Computed values

When IrRh$_{4}$Fe (Pmmm) is calculated with r2SCAN meta-GGA, the formation energy relative to the convex hull is 60 meV/atom, the crystal binding energy relative to isolated atoms is 5.63 eV atom⁻¹, the electronic density of states at the Fermi level N(E$_{F}$) is 1.25 per eV per atom, the unrenormalised electronic heat capacity coefficient is 17.76 mJ/(mol K²), the density ρ is 13.38 g cm⁻³ and the E$_{form}$ (SOC) is -0.045 eV atom⁻¹.